Simulation summary

GGA-PBEsol run on ZrSSe, isolated sheet, biaxial in-plane strain ε = +0.5% finished: lowest optical phonon at the zone centre (negative if imaginary) = 114.8 cm⁻¹
GGA-PBEsol run on ScAlP2 in P3m1 finished: lowest optical phonon at the zone centre (negative if imaginary) = 66.89 cm⁻¹, mean lattice thermal conductivity at 300 K = 8.037 W/(m K), lattice thermal conductivity across the c axis at 300 K = 9.492 W/(m K), lattice thermal conductivity along the c axis at 300 K = 5.126 W/(m K), mean lattice thermal conductivity at 300 K with a single isotope of each element = 8.037 W/(m K)